{"compound": "Cd₆SSe₃Te₂", "space_group": "P3m1", "method": "PET-OMAD-S (machine-learned potential)", "cell volume (Z = 1) [Å³]": 280.6}
{"compound": "Ta2NbW2Mo4", "space_group": "C2/m", "method": "r2SCAN meta-GGA", "unit cell volume (Z = 2) [Å³]": 295.7, "volume per atom [Å³]": 16.43}
{"compound": "EuSiF₆", "space_group": "P4₂/mcm", "method": "r2SCAN meta-GGA", "unit cell volume (16 atoms) [Å³]": 201.6}
{"compound": "BaCa₃La₆Sc₄Mg₆Ge₁₀H₆", "space_group": "P4mm", "method": "r2SCAN meta-GGA", "unit cell volume (36 atoms) [Å³]": 769.0, "volume per atom [Å³]": 21.36}